[DFT-r2SCAN] ZrSc₂As (space group Cmcm): ωp = 2.56 eV, Fermi-surface rms average of vF = 2.33 ×10⁵ m/s, λ × ρ0 = 18.8 ×10⁻¹⁶ Ω m², lowest plasma frequency ωp = 2.11 eV, highest plasma frequency ωp in any direction = 2.85 eV, product of resistivity and electron mean free path along the most favourable axis = 15.0 ×10⁻¹⁶ Ω m²
[DFT-r2SCAN] CuYP₂ (space group Fmm2): ωp = 3.60 eV, Fermi-surface rms average of vF = 7.22 ×10⁵ m/s, λ × ρ0 = 30.2 ×10⁻¹⁶ Ω m², lowest plasma frequency ωp = 1.29 eV, highest plasma frequency ωp in any direction = 5.56 eV, product of resistivity and electron mean free path along the most favourable axis = 13.8 ×10⁻¹⁶ Ω m²
[DFT-r2SCAN] La2CuAu3Al4 (space group P-4m2): ωp = 4.67 eV, Fermi-surface rms average of vF = 5.51 ×10⁵ m/s, λ × ρ0 = 13.4 ×10⁻¹⁶ Ω m², lowest plasma frequency ωp = 3.46 eV, highest plasma frequency ωp in any direction = 5.17 eV, product of resistivity and electron mean free path along the most favourable axis = 11.1 ×10⁻¹⁶ Ω m²
[DFT-r2SCAN] In₄Pd₂Mg₃ (space group C2/m): ωp = 5.79 eV, Fermi-surface rms average of vF = 8.93 ×10⁵ m/s, λ × ρ0 = 14.1 ×10⁻¹⁶ Ω m², lowest plasma frequency ωp = 4.67 eV, highest plasma frequency ωp in any direction = 6.63 eV, product of resistivity and electron mean free path along the most favourable axis = 11.6 ×10⁻¹⁶ Ω m²
[DFT-r2SCAN] Pd₅Rh (space group Cmmm): ωp = 5.98 eV, Fermi-surface rms average of vF = 4.27 ×10⁵ m/s, λ × ρ0 = 7.50 ×10⁻¹⁶ Ω m², lowest plasma frequency ωp = 5.52 eV, highest plasma frequency ωp in any direction = 6.31 eV, product of resistivity and electron mean free path along the most favourable axis = 6.63 ×10⁻¹⁶ Ω m²
[DFT-r2SCAN] Zn₃Ag₂Sr₂ (space group C2/m): ωp = 4.57 eV, Fermi-surface rms average of vF = 6.12 ×10⁵ m/s, λ × ρ0 = 15.8 ×10⁻¹⁶ Ω m², lowest plasma frequency ωp = 2.88 eV, highest plasma frequency ωp in any direction = 5.33 eV, product of resistivity and electron mean free path along the most favourable axis = 11.7 ×10⁻¹⁶ Ω m²
[DFT-r2SCAN] Zn₃PdCa₂ (space group R3̄m): ωp = 5.76 eV, Fermi-surface rms average of vF = 6.59 ×10⁵ m/s, λ × ρ0 = 11.1 ×10⁻¹⁶ Ω m², lowest plasma frequency ωp = 5.55 eV, highest plasma frequency ωp in any direction = 5.87 eV, product of resistivity and electron mean free path along the most favourable axis = 10.8 ×10⁻¹⁶ Ω m²
[DFT-r2SCAN] In₄AgPt₃Ba₂ (space group P4̄m2): ωp = 3.89 eV, Fermi-surface rms average of vF = 5.22 ×10⁵ m/s, λ × ρ0 = 18.1 ×10⁻¹⁶ Ω m², lowest plasma frequency ωp = 3.05 eV, highest plasma frequency ωp in any direction = 4.25 eV, product of resistivity and electron mean free path along the most favourable axis = 14.7 ×10⁻¹⁶ Ω m²
[DFT-r2SCAN] Ir₃Cu₃S₈ (space group R3̄m): ωp = 1.38 eV, Fermi-surface rms average of vF = 1.46 ×10⁵ m/s, λ × ρ0 = 40.9 ×10⁻¹⁶ Ω m², lowest plasma frequency ωp = 1.34 eV, highest plasma frequency ωp in any direction = 1.46 eV, product of resistivity and electron mean free path along the most favourable axis = 38.6 ×10⁻¹⁶ Ω m²
[DFT-r2SCAN] SrY5S6 (space group C2/m): ωp = 4.82 eV, Fermi-surface rms average of vF = 6.92 ×10⁵ m/s, λ × ρ0 = 15.7 ×10⁻¹⁶ Ω m², lowest plasma frequency ωp = 4.42 eV, highest plasma frequency ωp in any direction = 5.24 eV, product of resistivity and electron mean free path along the most favourable axis = 13.6 ×10⁻¹⁶ Ω m²
[DFT-r2SCAN] CdAu₂Y (space group Fm3̄m): ωp = 6.72 eV, Fermi-surface rms average of vF = 8.65 ×10⁵ m/s, λ × ρ0 = 9.95 ×10⁻¹⁶ Ω m²
[DFT-r2SCAN] Sn₈CoCa₄ (space group Pmm2): ωp = 3.52 eV, Fermi-surface rms average of vF = 5.05 ×10⁵ m/s, λ × ρ0 = 22.4 ×10⁻¹⁶ Ω m², lowest plasma frequency ωp = 1.87 eV, highest plasma frequency ωp in any direction = 4.34 eV, product of resistivity and electron mean free path along the most favourable axis = 15.2 ×10⁻¹⁶ Ω m²
[DFT-r2SCAN] Au₂FeZr₆ (space group P6̄2m): ωp = 3.22 eV, Fermi-surface rms average of vF = 2.81 ×10⁵ m/s, λ × ρ0 = 14.2 ×10⁻¹⁶ Ω m², lowest plasma frequency ωp = 2.44 eV, highest plasma frequency ωp in any direction = 4.39 eV, product of resistivity and electron mean free path along the most favourable axis = 8.03 ×10⁻¹⁶ Ω m²
[DFT-r2SCAN] Cr5NiRh6 (space group Immm): ωp = 3.26 eV, Fermi-surface rms average of vF = 2.72 ×10⁵ m/s, λ × ρ0 = 13.9 ×10⁻¹⁶ Ω m², lowest plasma frequency ωp = 2.91 eV, highest plasma frequency ωp in any direction = 3.72 eV, product of resistivity and electron mean free path along the most favourable axis = 10.9 ×10⁻¹⁶ Ω m²
[DFT-r2SCAN] Pt₂RhSc₈ (space group C2/m): ωp = 1.81 eV, Fermi-surface rms average of vF = 1.75 ×10⁵ m/s, λ × ρ0 = 29.1 ×10⁻¹⁶ Ω m², lowest plasma frequency ωp = 1.53 eV, highest plasma frequency ωp in any direction = 1.97 eV, product of resistivity and electron mean free path along the most favourable axis = 26.2 ×10⁻¹⁶ Ω m²
[DFT-r2SCAN] Au₂BaGe₂ (space group I4/mmm): ωp = 5.85 eV, Fermi-surface rms average of vF = 8.37 ×10⁵ m/s, λ × ρ0 = 12.5 ×10⁻¹⁶ Ω m², lowest plasma frequency ωp = 3.88 eV, highest plasma frequency ωp in any direction = 6.63 eV, product of resistivity and electron mean free path along the most favourable axis = 9.99 ×10⁻¹⁶ Ω m²
[r2SCAN+rVV10] In₂AuSe (space group Cmc2₁): ωp = 3.52 eV, Fermi-surface rms average of vF = 9.09 ×10⁵ m/s, λ × ρ0 = 40.0 ×10⁻¹⁶ Ω m², lowest plasma frequency ωp = 1.00 eV, highest plasma frequency ωp in any direction = 5.57 eV, product of resistivity and electron mean free path along the most favourable axis = 16.9 ×10⁻¹⁶ Ω m²
[DFT-r2SCAN] Fe₃MnP₂ (space group Pmc2₁): ωp = 1.85 eV, Fermi-surface rms average of vF = 1.64 ×10⁵ m/s, λ × ρ0 = 26.5 ×10⁻¹⁶ Ω m², lowest plasma frequency ωp = 1.75 eV, highest plasma frequency ωp in any direction = 1.91 eV, product of resistivity and electron mean free path along the most favourable axis = 26.0 ×10⁻¹⁶ Ω m²
[DFT-r2SCAN] Sr4Nb5O15 (space group C2/m): ωp = 3.67 eV, Fermi-surface rms average of vF = 5.84 ×10⁵ m/s, λ × ρ0 = 21.7 ×10⁻¹⁶ Ω m², lowest plasma frequency ωp = 3.59 eV, highest plasma frequency ωp in any direction = 3.73 eV, product of resistivity and electron mean free path along the most favourable axis = 20.8 ×10⁻¹⁶ Ω m²
[DFT-r2SCAN] AgPd₃B (space group Pm3̄m): ωp = 2.97 eV, Fermi-surface rms average of vF = 7.73 ×10⁵ m/s, λ × ρ0 = 43.5 ×10⁻¹⁶ Ω m²
[DFT-r2SCAN] ZnTi₂N (space group Cmcm): ωp = 2.97 eV, Fermi-surface rms average of vF = 2.87 ×10⁵ m/s, λ × ρ0 = 17.4 ×10⁻¹⁶ Ω m², lowest plasma frequency ωp = 2.42 eV, highest plasma frequency ωp in any direction = 3.71 eV, product of resistivity and electron mean free path along the most favourable axis = 10.9 ×10⁻¹⁶ Ω m²
[DFT-r2SCAN] AgZr₄Si₄ (space group C2/m): ωp = 2.99 eV, Fermi-surface rms average of vF = 4.10 ×10⁵ m/s, λ × ρ0 = 23.8 ×10⁻¹⁶ Ω m², lowest plasma frequency ωp = 2.86 eV, highest plasma frequency ωp in any direction = 3.15 eV, product of resistivity and electron mean free path along the most favourable axis = 21.3 ×10⁻¹⁶ Ω m²
[DFT-r2SCAN] Heusler MnNi₂Sb: ωp = 5.27 eV, Fermi-surface rms average of vF = 5.24 ×10⁵ m/s, λ × ρ0 = 10.7 ×10⁻¹⁶ Ω m², transport spin polarization Pt = 60 %
[DFT-r2SCAN] RhPd₂Sb (space group F4̄3m): ωp = 6.03 eV, Fermi-surface rms average of vF = 6.20 ×10⁵ m/s, λ × ρ0 = 8.73 ×10⁻¹⁶ Ω m²